DFT results

ZnBa2TeO6 (Fm-3m) / G0W0 from r2SCAN / computed difference between the direct and fundamental G0W0 band gaps without excitonic effects: 0.00 eV